First-principles data

According to r²SCAN, CsNaGeF6 [Pbcm] (remark: has imaginary modes) has a largest imaginary phonon frequency of -19 cm-1, a maximum phonon frequency of 648 cm-1 and a highest zone-center longitudinal optical phonon frequency of 648 cm-1.
At the r2SCAN+rVV10 level, Ba2Sr2Sb2S [I4/mmm] (remark: has imaginary modes) shows a largest imaginary phonon frequency of -37 cm-1, a maximum phonon frequency of 350 cm-1 and a highest zone-center longitudinal optical phonon frequency of 350 cm-1.
At the r2SCAN+rVV10 level, WMo₂Te₂Se₂S₂ [P3m1, No. 156] (remark: has imaginary modes) shows a largest imaginary phonon frequency of -9 cm-1.
According to r2SCAN+rVV10, Sn₃As₂Te₂S₄ [R3̄m, No. 166] (remark: has imaginary modes) has a largest imaginary phonon frequency of -58 cm-1.
At the r²SCAN level, Mg₃MnN₃ [Cmcm, No. 63] (remark: has imaginary modes) shows a largest imaginary phonon frequency of -46 cm-1, a maximum phonon frequency of 880 cm-1 and a highest zone-center longitudinal optical phonon frequency of 868 cm-1.
At the r²SCAN level, tetragonal tungstic oxide [P4/ncc, No. 130] (remark: has imaginary modes) shows a largest imaginary phonon frequency of -124 cm-1 and a maximum phonon frequency of 1077 cm-1.
At the r2SCAN+rVV10 level, Ruddlesden–Popper Cs₂SnI₂Cl₂ (remark: has imaginary modes) shows a largest imaginary phonon frequency of -44 cm-1, a maximum phonon frequency of 239 cm-1 and a highest zone-center longitudinal optical phonon frequency of 186 cm-1.
According to r²SCAN, Li₄NbO₄ [I4/m, No. 87] (remark: has imaginary modes) has a largest imaginary phonon frequency of -283 cm-1.
According to r²SCAN, AgPdRhF₆ [P4₂nm, No. 102] (remark: has imaginary modes) has a largest imaginary phonon frequency of -40 cm-1 and a maximum phonon frequency of 507 cm-1.